RhLi₂Cs₂O₄ in Immm
functional: SevenNet-l3i5 (machine-learned potential)
remark: without LO-TO splitting
highest zone-center phonon: 811 cm⁻¹

Cu₇Ag in P4/mmm
functional: SevenNet-0 (machine-learned potential)
remark: without LO-TO splitting
highest zone-center phonon: 232 cm⁻¹